Simulation summary

wurtzite-stannite ZnAg2SiS4; r2SCAN; unit cell volume: 332.3 Å³; number of formula units Z: 2
tetragonal TlSe; BLYP; unit cell volume: 549.9 Å³; number of formula units Z: 8
cobalt blue (CoAl2O4); HSE06; unit cell volume (56 atoms): 530.3 Å³
fcc Pt; PBE; unit cell volume (4 atoms): 62.58 Å³; volume per atom: 15.64 Å³
Al2BP3 (P3m1, trigonal); r2SCAN+D3(BJ); unit cell volume: 104.2 Å³; number of formula units Z: 1
ordered InAs0.75Sb0.25 (R3m, rhombohedral); GFN1-xTB (tight binding); unit cell volume (hexagonal axes): 712.8 Å³; number of atoms in the cell: 24
C15 HfNi2 (Fd-3m, cubic); r2SCAN+rVV10; unit cell volume: 320.1 Å³; number of formula units Z: 8; volume per atom: 13.34 Å³
Cu4Rh2Al9 (R3, rhombohedral); PBEsol; unit cell volume (hexagonal axes): 667.2 Å³; number of atoms in the cell: 45; volume per atom: 14.83 Å³
Cd4SeS3 (Cm, monoclinic); Stillinger-Weber (force field); unit cell volume: 408.4 Å³; number of formula units Z: 2
Ti6BSi2 (P-62m); PBEsol; unit cell volume: 128.5 Å³; number of formula units Z: 1; volume per atom: 14.28 Å³
Sc2Sb2SeS5 (Pm); PET-OMat-S+D3(BJ) (machine-learned potential); unit cell volume: 230.3 Å³; number of atoms in the cell: 10
TlI (Fm-3m, cubic); PBE; unit cell volume: 362.4 Å³; number of atoms in the cell: 8
CdAlSbS (R3m, rhombohedral); r2SCAN; unit cell volume (hexagonal axes, 12 atoms): 328.0 Å³; volume per atom: 27.33 Å³
Li2InCl3 (Immm, orthorhombic); PET-MAD-S 1.6 (machine-learned potential); unit cell volume: 268.8 Å³; number of atoms in the cell: 12
NaAgAu2F8 (I422, tetragonal); PBEsol+D3(BJ); unit cell volume: 329.1 Å³; number of formula units Z: 2
BiMg9In15Sn7N32 (Cm); r2SCAN; unit cell volume (Z = 2): 1885 Å³; volume per atom: 14.73 Å³